[r2SCAN+rVV10] cubic silver astatide (AgAt) (space group Fm-3m, No. 225): total spin moment = 0.00 μB per formula unit
[r2SCAN+U] Ni3Fe9O16 (space group P2): total spin moment = 0.00 μB per formula unit
[DFT (r2SCAN)] orthorhombic barium calcium ruthenium antimonide Ba₂CaRuSb₃ (space group Cmcm, No. 63): total spin moment = 0.00 μB per formula unit
[r2SCAN+U] monoclinic O16 P5 V2 (space group P2/c, No. 13): total spin moment = 3.00 μB per formula unit
[DFT (r2SCAN)] tetragonal BaRh₂PbBi intermetallic (space group I4mm, No. 107): total spin moment = 0.63 μB per formula unit
[DFT (r2SCAN)] monoclinic tantalum niobium nitride Ta₄Nb₂N₃ (space group C2/m, No. 12): total spin moment = 0.00 μB per formula unit
[DFT (r2SCAN)] orthorhombic B4 Ba1 C2 N2 (space group Cmce, No. 64): total spin moment = 0.00 μB per formula unit
[r2SCAN+rVV10] rhombohedral strontium bismuth fluoride SrBiF₆ (space group R-3m, No. 166): total spin moment = 0.87 μB per formula unit
[hybrid DFT (HSE06)] BaSrInSbO6 (space group P21): total spin moment = 0.00 μB per formula unit
[DFT (r2SCAN)] orthorhombic V₃Rh₄Zn intermetallic (space group Pmma, No. 51): total spin moment = 0.00 μB per formula unit
[rev-vdW-DF2] spinel mercury chromium selenide: total spin moment = 6.00 μB per formula unit
[r2SCAN+rVV10] tetragonal rubidium perchlorate (RbClO₄) (space group I4₁/amd, No. 141): total spin moment = 0.00 μB per formula unit
[DFT (r2SCAN)] monoclinic sodium copper manganese telluride NaCuMn₄Te₆ (space group Cm, No. 8): total spin moment = 18.0 μB per formula unit
[DFT (r2SCAN)] monoclinic Fe₂Pd₅Pt₄ intermetallic (space group P2/m, No. 10): total spin moment = 9.48 μB per formula unit
[DFT (r2SCAN)] rhombohedral Cu₃PdNi₄ intermetallic (space group R-3m, No. 166) (remark: another spin order may be lower): total spin moment = 2.47 μB per formula unit
[DFT (r2SCAN)] monoclinic Fe24 S47 Te1 (space group Pm, No. 6): total spin moment = 0.00 μB per formula unit
[DFT (LDA)] B2 cobalt monosilicide: total spin moment = 0.18 μB per formula unit
[DFT (r2SCAN)] Li2RhGa (space group F-43m): total spin moment = 0.00 μB per formula unit
[r2SCAN+U] triclinic F5 N1 Na3 V1 (space group P-1, No. 2): total spin moment = 0.00 μB per formula unit
[r2SCAN+rVV10] rhombohedral silver niobium oxide Ag₂NbO₃ (space group R-3, No. 148): total spin moment = 0.00 μB per formula unit
[DFT (r2SCAN)] tetragonal HfInGa₂ intermetallic (space group I4/mmm, No. 139): total spin moment = 0.00 μB per formula unit
[DFT (r2SCAN)] MnNi5P (space group P4/mmm): total spin moment = 4.40 μB per formula unit
[r2SCAN+rVV10] monoclinic bismuth vanadium molybdenum oxide BiVMoO₇ (space group P2₁, No. 4): total spin moment = 0.00 μB per formula unit
[DFT (r2SCAN)] tetragonal barium uranium sulfide Ba₂US₆ (space group P4₂/nmc, No. 137) (remark: the magnetic order is undecided): total spin moment = 2.00 μB per formula unit